Simulation summary

cubic germanium monotelluride (Fm-3m), free carriers (electrons) / r2SCAN with spin–orbit coupling (remark: The undoped crystal's own electrons and holes change the coefficient by 10 μV/K or more up to 10¹⁹ per cm³ at 300 K, up to 10²⁰ at 600 K and up to 10²⁰ at 900 K, and the second set's often at heavier doping and lower temperature too. Those values, of which some even have their sign reversed, hang on the gap, and on giving electrons and holes the same relaxation time. r2SCAN can close a real gap. HSE06 gives these bands a gap of 0.29 eV) / Seebeck coefficient at 600 K (doping 1e+18 per cm³): 59 μV/K / Seebeck coefficient at 600 K (doping 1e+19 per cm³): -29 μV/K / Seebeck coefficient at 600 K (doping 1e+20 per cm³): -202 μV/K / Seebeck coefficient at 600 K (doping 1e+21 per cm³): -108 μV/K
V$_{2}$O$_{5}$ (vanadia) (Cmcm), free carriers (electrons) / r2SCAN with spin–orbit coupling / Seebeck coefficient at 600 K (doping 1e+18 per cm³): -759 μV/K / Seebeck coefficient at 600 K (doping 1e+19 per cm³): -561 μV/K / Seebeck coefficient at 600 K (doping 1e+20 per cm³): -363 μV/K / Seebeck coefficient at 600 K (doping 1e+21 per cm³): -168 μV/K